DFT results

## MnPt4Al3 in R-3m, No. 166
DFT (r2SCAN) results
width of hyperbolic range: 0.00 eV
mean interband ε2 from 800 to 2500 nm: 39

## ScZrFeNi in P4mm, No. 99
DFT (r2SCAN) results
width of hyperbolic range: 0.00 eV
mean interband ε2 from 800 to 2500 nm: 30

## La2CuIn2 in C2/m
DFT (r2SCAN) results
width of hyperbolic range: 0.00 eV
mean interband ε2 from 800 to 2500 nm: 32

## CaBi2 in I41/amd, No. 141
r²SCAN+rVV10 results
width of hyperbolic range: 0.14 eV
mean interband ε2 from 800 to 2500 nm: 35

## Nb6Mo5Pt in Immm, No. 71
DFT (r2SCAN) results
width of hyperbolic range: 0.00 eV
mean interband ε2 from 800 to 2500 nm: 65

## MgAgGa in Pmma, No. 51
DFT (r2SCAN) results
width of hyperbolic range: 0.00 eV
mean interband ε2 from 800 to 2500 nm: 40

## Sr2Au2Al in Fdd2, No. 43
DFT (r2SCAN) results
width of hyperbolic range: 0.00 eV
mean interband ε2 from 800 to 2500 nm: 35

## SrMg2Ag9 in R-3m, No. 166
DFT (r2SCAN) results
width of hyperbolic range: 0.00 eV
mean interband ε2 from 800 to 2500 nm: 41

## Ca3Ag8Sn in R3m, No. 160
DFT (r2SCAN) results
width of hyperbolic range: 0.00 eV
mean interband ε2 from 800 to 2500 nm: 57

## Mg2NiRh in P4/mmm, No. 123
DFT (r2SCAN) results
width of hyperbolic range: 0.00 eV
mean interband ε2 from 800 to 2500 nm: 37

## FeCo4Zn2 in Cmmm, No. 65
DFT (r2SCAN) results
width of hyperbolic range: 0.00 eV
mean interband ε2 from 800 to 2500 nm: 37

## Y6PtCu5 in Cmmm, No. 65
DFT (r2SCAN) results
width of hyperbolic range: 0.00 eV
mean interband ε2 from 800 to 2500 nm: 30

## Pd6CuAl5 in Immm
DFT (r2SCAN) results
width of hyperbolic range: 0.00 eV
mean interband ε2 from 800 to 2500 nm: 9.3

## ZrPt2Ag in P4/mmm, No. 123
DFT (r2SCAN) results
width of hyperbolic range: 0.04 eV
mean interband ε2 from 800 to 2500 nm: 12

## Zn4Al3 in C2/m, No. 12
DFT (r2SCAN) results
width of hyperbolic range: 0.00 eV
mean interband ε2 from 800 to 2500 nm: 85

## NiCu4Zn3 in Immm, No. 71
DFT (r2SCAN) results
width of hyperbolic range: 0.00 eV
mean interband ε2 from 800 to 2500 nm: 31